Simulation summary

TaNb2 in I4/mmm by r²SCAN -> interband ε2 (3 eV) 20, interband ε2 (5 eV) 24